Computed values

According to r2SCAN+DMFT at 600 K with a fixed double counting, CoV [#221] has a minimum of the magnetic-ion character at the VBM and at the CBM (DMFT, 0 if gapless or if the gap is set by a wide band) of 0.00 % and an electronic heat capacity coefficient by DMFT of 23.0 mJ/(mol K²).
According to PBEsol+DMFT at 600 K with a fixed double counting, Hf2NbAl [Cmcm] has a minimum of the magnetic-ion character at the VBM and at the CBM (DMFT, 0 if gapless or if the gap is set by a wide band) of 0.00 % and an electronic heat capacity coefficient by DMFT of 7.04 mJ/(mol K²).
According to r2SCAN+DMFT at 600 K with a fixed double counting, FeCoB2 [Pmc21] has a minimum of the magnetic-ion character at the VBM and at the CBM (DMFT, 0 if gapless or if the gap is set by a wide band) of 0.00 % and an electronic heat capacity coefficient by DMFT of 17.88 mJ/(mol K²).
According to PBEsol+DMFT at 600 K with a fixed double counting, Ti₃Mn₂C [R32] (double counting: fixed, bands: pbesol, kelvin: 600) has a minimum of the magnetic-ion character at the VBM and at the CBM (DMFT, 0 if gapless or if the gap is set by a wide band) of 0.00 % and an electronic heat capacity coefficient by DMFT of 31.8 mJ/(mol K²).
At the r2SCAN+DMFT at 600 K with a fixed double counting level, NV<sub>8</sub> [#136] shows a minimum of the magnetic-ion character at the VBM and at the CBM (DMFT, 0 if gapless or if the gap is set by a wide band) of 0.00 % and an electronic heat capacity coefficient by DMFT of 25.11 mJ/(mol K²).
At the r2SCAN+DMFT at 600 K with a fixed double counting level, Lu3ScV4Ge4 [P4mm] (double counting: fixed, bands: r2scan, kelvin: 600) shows a minimum of the magnetic-ion character at the VBM and at the CBM (DMFT, 0 if gapless or if the gap is set by a wide band) of 0.00 % and an electronic heat capacity coefficient by DMFT of 50 mJ/(mol K²).
At the r2SCAN+DMFT at 600 K with a fixed double counting level, Al<sub>2</sub>Mn<sub>4</sub>SiV<sub>5</sub> [#164] (double counting: fixed, bands: r2scan, kelvin: 600) shows a minimum of the magnetic-ion character at the VBM and at the CBM (DMFT, 0 if gapless or if the gap is set by a wide band) of 0.00 % and an electronic heat capacity coefficient by DMFT of 47 mJ/(mol K²).
At the r2SCAN+DMFT at 600 K with a fixed double counting level, AlNbTiV [#216] (double counting: fixed, bands: r2scan, kelvin: 600) shows a minimum of the magnetic-ion character at the VBM and at the CBM (DMFT, 0 if gapless or if the gap is set by a wide band) of 0.00 % and an electronic heat capacity coefficient by DMFT of 12.8 mJ/(mol K²).